HSE06+SOC run on Ca4Mg4Fe3H22 [P-43m, No. 215], n-type carriers finished: Seebeck coefficient at 900 K (doping 1e+18 per cm³) = -744 μV/K, Seebeck coefficient at 900 K (doping 1e+19 per cm³) = -546 μV/K, Seebeck coefficient at 900 K (doping 1e+20 per cm³) = -350 μV/K, Seebeck coefficient at 900 K (doping 1e+21 per cm³) = -170 μV/K
HSE06+SOC run on CsAuTe [Pmma, No. 51], holes finished: Seebeck coefficient at 900 K (doping 1e+18 per cm³) = 635 μV/K, Seebeck coefficient at 900 K (doping 1e+19 per cm³) = 438 μV/K, Seebeck coefficient at 900 K (doping 1e+20 per cm³) = 247 μV/K, Seebeck coefficient at 900 K (doping 1e+21 per cm³) = 93 μV/K
r²SCAN+SOC run on ZnAlON [Pmc21], electrons finished: Seebeck coefficient at 900 K (doping 1e+18 per cm³) = -474 μV/K, Seebeck coefficient at 900 K (doping 1e+19 per cm³) = -280 μV/K, Seebeck coefficient at 900 K (doping 1e+20 per cm³) = -112 μV/K
r²SCAN+SOC run on MgSnN2 [I-42d], holes finished: Seebeck coefficient at 900 K (doping 1e+18 per cm³) = 824 μV/K, Seebeck coefficient at 900 K (doping 1e+19 per cm³) = 627 μV/K, Seebeck coefficient at 900 K (doping 1e+20 per cm³) = 429 μV/K, Seebeck coefficient at 900 K (doping 1e+21 per cm³) = 235 μV/K